## Zr₂TaFe₈Al (space group R3m, No. 160)
r2SCAN results
total DOS at the Fermi energy calculated with SOC: 0.52 per eV per atom
E_coh with spin-orbit coupling: 5.10 eV/atom

## Be₂Sn₂P₃As (space group C2, No. 5), +1.2% isotropic strain within the (001) plane
r2SCAN results
remark: doubtful
εs: 12.3

## HfNbB2 (space group Amm2)
r2SCAN results
bare plasma frequency ωpl: 4.86 eV
root-mean-square Fermi velocity: 5.75 ×10⁵ m/s
bulk resistivity × electron mean free path: 12.5 ×10⁻¹⁶ Ω m²
minimum plasma frequency: 3.43 eV
maximum plasma energy ħω_p: 6.73 eV
resistivity scaling figure of merit ρλ for the best axis: 6.71 ×10⁻¹⁶ Ω m²

## IrSb₂ (space group P2₁/c, No. 14), (1 0 0) facet, Sb-terminated, with Ir beneath
r2SCAN results
directionally averaged tensile surface stress: 0.5 N/m

## AgCu₂GeF₈ (space group P1̄, No. 2)
r2SCAN+U results
ρλ along the worst axis: 315 ×10⁻¹⁶ Ω m²
degree of spin polarization of the current: -100 %

## Ca₃Mg₂Ag₄ (space group C2/m, No. 12)
r2SCAN results
Ag 4d orbital occupancy per atom: 9.9
centre of gravity of the occupied Ag 4d states with respect to the Fermi energy: -5.18 eV

## Yb(110) (Fm3̄m) deposited on SrO(100) (Fm3̄m), lattice match 2
r2SCAN+rVV10 results
shortest film–substrate distance: 2.28 Å
interface dipole Δ: 2.52 eV

## monoclinic HfO₂, tungsten diffusing interstitially, q=+2
r2SCAN results
remark: The program warned of excitonic_instability at the lowest form or on the highest hop, so an electronic state may not be the lowest; At the highest saddle the closed shell isn't the lowest electronic state; If the spin changes on the way, to 2 unpaired electrons, the barrier in r2SCAN could be as low as 2.65 eV; If the spin changes on the way, to 2 unpaired electrons, the barrier in HSE06 could be as low as 2.78 eV; this method missed its lab check
E_mig for diffusion along [1 0 1]: 3.13 eV

## Ti₅Al₂C₃ MAX phase, (0001) facet, Ti-terminated, with C beneath and, on the other side, Al-terminated, with Ti and C beneath
r2SCAN results
averaged surface energy E_surf: 2.17 J/m²
azimuthally averaged mean surface stress (tensile > 0): 1.9 N/m

## C₈H₇IO₂Ru (space group P1̄, No. 2)
r2SCAN+rVV10 results
hole effective mass along a direction 16° from [011]: 13 m0
hole effective mass along a direction 23° from [11̄1]: 25 m0

## Hf3Ga5 (space group Cmcm)
r2SCAN results
mass density: 10.69 g cm⁻³
signed distance to the hull of all other phases (positive above): 16 meV per atom
E_coh: 4.71 eV/atom
DOS at the Fermi level: 0.34 per eV per atom

## Dy₂Co₃Si₅ (space group C2/c, No. 15)
r2SCAN results
N_5d(EF) of Dy in states/(eV·Dy atom): 0.31
N_3d(EF) of Co in states/(eV·Co atom): 0.53
N_3p(EF) of Si in states/(eV·Si atom): 0.14

## CrRu2Ni9 (space group P4/mmm)
SevenNet-l3i5 (machine-learned potential) results
elastic stiffness constant C44: 113.9 GPa
ν (Hill average): 0.343
polycrystalline longitudinal sound velocity: 5.973 km s⁻¹
transverse elastic wave velocity in the polycrystal: 2.919 km s⁻¹
Debye temperature from elastic constants: 435.4 K

## Zn₃Sn₂O₇ (space group Cmc2₁, No. 36)
r2SCAN results
αe: 1.91
electron polaron binding energy: 76 meV
effective mass of the electron polaron: 0.30 m0
valence-band Fröhlich constant: 6.69
average longitudinal optical (LO) phonon energy: 39 meV

## Ta₂O₅ (space group Cm, No. 8), substitutional sulfur impurity at the oxygen site, position 2a, x/a = 0.59, y/b = 0, z/c = 0.37
r2SCAN with HSE06 band edges results
remark: further charges may be stable
(4+/0) defect level above the top of the valence band: 2.14 eV
(4+/0) defect level below the bottom of the conduction band: 2.50 eV

## Bi3Sb (space group Pmm2)
r2SCAN+rVV10 results
abs. cross section per particle volume (small sphere in water, 400–700 nm): 6.4 μm²/μm³
abs. cross section per particle volume (small sphere in water, 700–1350 nm): 1.6 μm²/μm³

## Ta₆CrRh (space group I4/mmm, No. 139)
r2SCAN results
real part ε1 of the complex permittivity for 633 nm light: -6.7
optical dielectric constant (imaginary part, 633 nm): 25

## La₄FeAg (space group C2/c, No. 15)
r2SCAN results
electric field gradient Vzz at Fe: 1.63 ×10²¹ V/m²
iron electric field gradient (EFG) asymmetry parameter: 0.62
electric field gradient Vzz at Ag: -4.57 ×10²¹ V/m²
silver electric field gradient (EFG) asymmetry parameter: 0.28

## Pd₁₄CuSn (space group Amm2, No. 38)
r2SCAN results
average volume of palladium atoms by Bader partitioning: 15.3 Å³
average volume of copper atoms by Bader partitioning: 11.6 Å³
average volume of tin atoms by Bader partitioning: 14.8 Å³

## Ni3Cu2Ga (space group Cmmm)
r2SCAN results
C11: 258 GPa
C12: 134 GPa
C13: 176 GPa
C22: 257 GPa
C23: 184 GPa
C33: 213 GPa

## Ag₂ZnSn (space group P4/mmm, No. 123)
r2SCAN results
abs. cross section per particle volume (small sphere in water, 400–700 nm): 12 μm²/μm³
abs. cross section per particle volume (small sphere in water, 700–1350 nm): 2.3 μm²/μm³

## Ba2In7Ge (space group P-4m2)
r2SCAN with the coupling to phonons results
linear specific heat coefficient at the r2SCAN level: 8.56 mJ/(mol K²)

## Na₂HgSnSe₄ (space group I4̄, No. 82)
PBEsol results
lattice constant a: 6.732 Å
unit cell dimension c: 10.74 Å
mass density: 4.649 g cm⁻³
average nearest-neighbor distance: 2.640 Å
Se–neighbour distance averaged over the 4 closest atoms: 2.740 Å

## PbFCl-type BaFI, (1 0 0) facet, slab thickness = 9.2 Å
HSE06 results
surface electron affinity: 1.30 eV